First-principles data

SnCrAgSe₂S₂ [Imm2, no. 44] by r2SCAN → mean atomic volume 22.2 Å³/atom
Rh₂RuY₄ [I4/mmm, no. 139] by r2SCAN → mean atomic volume 22.5 Å³/atom
SiSn [P3m1, no. 156] by PBEsol → mean atomic volume 26.9 Å³/atom
GaTa₂C MAX phase [P6₃/mmc, no. 194] by HSE06 → mean atomic volume 14.2 Å³/atom
Au₃KRb₂As₂ [R3̄m, no. 166], at 2 GPa by PBEsol → mean atomic volume 26.7 Å³/atom
Au3PS4 [P-43m] by MS2 → mean atomic volume 21.3 Å³/atom
Ru₂NdO₅ [Pnma, no. 62] by r2SCAN → mean atomic volume 11.5 Å³/atom
Mo₂SnO₆ [C2/c, no. 15] by r2SCAN+U+rVV10 → mean atomic volume 12.4 Å³/atom
Pt2PbSi2 [P63/mmc] by r2SCAN → mean atomic volume 18.6 Å³/atom
AlIrNbLi [P4̄2m, no. 111], +0.8% biaxial strain in the (100) plane by r2SCAN → mean atomic volume 14.9 Å³/atom
Zn₂Ti₃O [P4₁32, no. 213] by r2SCAN → mean atomic volume 13.2 Å³/atom
Pa₆CoCl₁₅ [Im3̄m, no. 229] by r2SCAN+U+rVV10 → mean atomic volume 29.6 Å³/atom